Computed values

We ran r2SCAN on Sr3AuGa3Ge2 [P-62m] and found that its ΔHf is -0.57 eV/atom.
When NaBi2OsO6 [R3] is calculated with r2SCAN, the ΔHf is -1.33 eV/atom.
When PuZnKS3 [Cmcm] is calculated with r²SCAN+rVV10, the ΔHf is -1.61 eV/atom.
We ran r2SCAN on Zn2Rh4ZrHf [P4/mmm] and found that its ΔHf is -0.87 eV/atom.
When NbZrS4 [P2/m] is calculated with r²SCAN+rVV10, the ΔHf is -1.44 eV/atom.
We ran r2SCAN on Os7U4Ge6 [Im-3m] and found that its ΔHf is -0.43 eV/atom.
We ran PET-MAD-S 1.6 (machine-learned potential) on InScSe2 [P-3m1] and found that its ΔHf is -1.34 eV/atom.
When Ti2Zr3Si3 [P63/mcm] is calculated with r2SCAN, the ΔHf is -0.89 eV/atom.
When CoGdGe2 [Cmcm] is calculated with r2SCAN, the ΔHf is -0.52 eV/atom.
We ran r2SCAN on In4PdRhBa2 [Amm2] and found that its ΔHf is -0.64 eV/atom.
We ran r²SCAN+rVV10 on Y2SiS [R-3m] and found that its ΔHf is -1.60 eV/atom.
We ran r2SCAN on CdSb2O6 [P42/mnm] and found that its ΔHf is -1.50 eV/atom.
We ran HSE06 on Ba2SrIn2As3P [Cm] and found that its ΔHf is -0.96 eV/atom.
We ran r²SCAN+rVV10 on Hg2KCsSb2 [P-3m1] and found that its ΔHf is -0.47 eV/atom.
We ran r²SCAN+D3(BJ) on SnPdTe3S [Cm] (remark: doubtful) and found that its ΔHf is -0.19 eV/atom.
When GeS (Pnma) is measured, the formation enthalpy is -0.358 eV/atom (orthorhombic). We ran r²SCAN+rVV10 on orthorhombic GeS [Pnma] and found that its ΔHf is -0.27 eV/atom.
We ran PET-OMat-S (machine-learned potential) on Sr5SSe4 [I4/mmm] and found that its ΔHf is -2.08 eV/atom.
We ran r2SCAN on Ti3SiC2 MAX phase and found that its ΔHf is -0.93 eV/atom.
When SnFeMn [Cmcm] is calculated with r2SCAN, the ΔHf is 0.10 eV/atom.
We ran PBEsol on SnPb3Se2Te2 [P4mm] and found that its ΔHf is -0.40 eV/atom.
When AuPtBa2 [Amm2] is calculated with r2SCAN, the ΔHf is -0.83 eV/atom.
When AlGaSb2 [R3m] is calculated with r2SCAN, the ΔHf is -0.25 eV/atom.
When Al3Co8C [P422] is calculated with r2SCAN, the ΔHf is 0.20 eV/atom.
When AgFe2Y5 [I4/mcm] is calculated with r2SCAN, the ΔHf is -0.01 eV/atom.